NaAlGe [P4/nmm] by optB86b-vdW -> longitudinal wave velocity v$_l$ 4.64 km/s, transverse acoustic velocity 2.66 km/s, Debye characteristic temperature 317 K